Calculated properties

Pr₄Ga₂O₉ (#14), point defect Ga_Pr, site 4e at 0.17 0.62 0.57 by r2SCAN with HSE06 band edges -> zero-phonon line (ZPL) for electron capture at q = +2 3.86 eV, classical barrier for nonradiative electron capture in the +2 charge state 0.01 eV
zirconium tungsten phosphate (Zr₂WO₄(PO₄)₂) (#60), point defect Cl_O, site 8d at 0.15 0.04 0.93 by r2SCAN with HSE06 band edges -> ZPL (h⁺ capture at q = 0) 3.75 eV, Franck–Condon relaxation energy on hole trapping by the 0 charge state 1.24 eV, mean phonon energy E_ph for capture of a hole by the 0 charge state 90 meV, lower limit on the Huang–Rhys factor for hole capture by a center of charge 0 13.8, classical hole capture barrier from the configuration coordinate diagram (initial charge 0) 1.27 eV, PL peak position for radiative hole capture by the 0 charge state 2.51 eV
corundum-type Mg₄Ta₂O₉, point defect Mgᵢ by HSE06 hybrid DFT (remark: further charges may be stable) -> ZPL (h⁺ capture at q = +1) 5.09 eV, Franck–Condon relaxation energy on hole trapping by the +1 charge state 1.27 eV, mean phonon energy E_ph for capture of a hole by the +1 charge state 73 meV, lower limit on the Huang–Rhys factor for hole capture by a center of charge +1 17.4, classical hole capture barrier from the configuration coordinate diagram (initial charge +1) 2.85 eV, PL peak position for radiative hole capture by the +1 charge state 3.81 eV
In6MoO12 (R-3), interstitial In by r2SCAN with HSE06 band edges (remark: further charges may be stable) -> ZPL (h⁺ capture at q = +2) 2.68 eV, Franck–Condon relaxation energy on hole trapping by the +2 charge state 0.89 eV, mean phonon energy E_ph for capture of a hole by the +2 charge state 66 meV, classical hole capture barrier from the configuration coordinate diagram (initial charge +2) 0.90 eV, PL peak position for radiative hole capture by the +2 charge state 1.79 eV, 300 K emission peak width (FWHM) for capture of a VBM hole by the +2 charge state 0.62 eV
aluminum arsenate (AlAsO₄) (#152), point defect Mg_Al by r2SCAN with HSE06 band edges (remark: further charges may be stable) -> zero-phonon line (ZPL) for electron capture at q = 0 3.97 eV, lattice relaxation energy for electron capture by the 0 charge state 1.37 eV, average phonon energy for electron capture in charge state 0 70 meV, lower-bound Huang-Rhys factor for capture of an electron by the defect with charge 0 19.5, classical barrier for nonradiative electron capture in the 0 charge state 1.23 eV, emission maximum assuming radiative electron capture by a center of charge 0 2.60 eV
KPt₂S₃ (#166), point defect Hᵢ by r2SCAN with HSE06 band edges -> zero-phonon line (ZPL) for electron capture at q = +1 1.10 eV, lattice relaxation energy for electron capture by the +1 charge state 1.09 eV
GeSiS3 (P21/c), interstitial H by r2SCAN+rVV10 with HSE06 band edges -> ZPL (h⁺ capture at q = 0) 1.67 eV, Franck–Condon relaxation energy on hole trapping by the 0 charge state 1.36 eV
Zn3WN4 (Pmn21), W vacancy by r2SCAN with HSE06 band edges (remark: further charges may be stable) -> ZPL (h⁺ capture at q = +1) 2.06 eV, Franck–Condon relaxation energy on hole trapping by the +1 charge state 0.84 eV, mean phonon energy E_ph for capture of a hole by the +1 charge state 81 meV, lower limit on the Huang–Rhys factor for hole capture by a center of charge +1 10.4, classical hole capture barrier from the configuration coordinate diagram (initial charge +1) 0.44 eV, PL peak position for radiative hole capture by the +1 charge state 1.22 eV
thallium formate (TlHCO₂) (#52), point defect Pb_Tl by r2SCAN with HSE06 band edges -> ZPL (h⁺ capture at q = 0) 3.39 eV, Franck–Condon relaxation energy on hole trapping by the 0 charge state 1.19 eV, mean phonon energy E_ph for capture of a hole by the 0 charge state 41 meV, PL peak position for radiative hole capture by the 0 charge state 2.20 eV, 300 K emission peak width (FWHM) for capture of a VBM hole by the 0 charge state 0.64 eV
CaFe2O4-type strontium yttrium oxide, point defect Yᵢ by r2SCAN with HSE06 band edges (remark: further charges may be stable) -> ZPL (h⁺ capture at q = +2) 4.48 eV, Franck–Condon relaxation energy on hole trapping by the +2 charge state 0.88 eV, PL peak position for radiative hole capture by the +2 charge state 3.60 eV, 300 K emission peak width (FWHM) for capture of a VBM hole by the +2 charge state 0.59 eV
WMoSe4 (Cmm2), Ni on W's site by r2SCAN+rVV10 with HSE06 band edges (remark: further charges may be stable) -> zero-phonon line (ZPL) for electron capture at q = 0 1.06 eV, lattice relaxation energy for electron capture by the 0 charge state 0.19 eV, average phonon energy for electron capture in charge state 0 11 meV, lower-bound Huang-Rhys factor for capture of an electron by the defect with charge 0 16.6, classical barrier for nonradiative electron capture in the 0 charge state 0.99 eV, emission maximum assuming radiative electron capture by a center of charge 0 0.87 eV
CdGaAsS (#160), point defect Li_Cd by r2SCAN with HSE06 band edges (remark: further charges may be stable) -> zero-phonon line (ZPL) for electron capture at q = 0 1.17 eV, lattice relaxation energy for electron capture by the 0 charge state 0.65 eV, average phonon energy for electron capture in charge state 0 23 meV, lower-bound Huang-Rhys factor for capture of an electron by the defect with charge 0 28.4, classical barrier for nonradiative electron capture in the 0 charge state 0.10 eV, emission maximum assuming radiative electron capture by a center of charge 0 0.52 eV
anorthite (CAS2) (#2), point defect N_O, site 2i at 0.01 0.07 0.33 by r2SCAN with HSE06 band edges -> zero-phonon line (ZPL) for electron capture at q = 0 3.41 eV, lattice relaxation energy for electron capture by the 0 charge state 1.42 eV, average phonon energy for electron capture in charge state 0 77 meV, lower-bound Huang-Rhys factor for capture of an electron by the defect with charge 0 18.3, classical barrier for nonradiative electron capture in the 0 charge state 0.70 eV, emission maximum assuming radiative electron capture by a center of charge 0 1.99 eV
anatase TiO2 (I41/amd), La on Ti's site by DD-RSH-CAM -> zero-phonon line (ZPL) for electron capture at q = 0 2.65 eV, lattice relaxation energy for electron capture by the 0 charge state 1.72 eV, average phonon energy for electron capture in charge state 0 53 meV, lower-bound Huang-Rhys factor for capture of an electron by the defect with charge 0 32.1, classical barrier for nonradiative electron capture in the 0 charge state 0.13 eV, emission maximum assuming radiative electron capture by a center of charge 0 0.94 eV
Pb2B2O5 (P1), Ni on Pb's site, site 1a at 0.75 0.49 0.17 by r2SCAN with HSE06 band edges -> ZPL (h⁺ capture at q = -1) 3.01 eV, Franck–Condon relaxation energy on hole trapping by the -1 charge state 1.25 eV, mean phonon energy E_ph for capture of a hole by the -1 charge state 39 meV, lower limit on the Huang–Rhys factor for hole capture by a center of charge -1 32.3, classical hole capture barrier from the configuration coordinate diagram (initial charge -1) 0.62 eV, PL peak position for radiative hole capture by the -1 charge state 1.76 eV
BPS4 (I222), Ge on B's site by r2SCAN+rVV10 with HSE06 band edges -> ZPL (h⁺ capture at q = 0) 1.67 eV, Franck–Condon relaxation energy on hole trapping by the 0 charge state 0.43 eV, mean phonon energy E_ph for capture of a hole by the 0 charge state 41 meV, lower limit on the Huang–Rhys factor for hole capture by a center of charge 0 10.4, classical hole capture barrier from the configuration coordinate diagram (initial charge 0) 0.91 eV, PL peak position for radiative hole capture by the 0 charge state 1.25 eV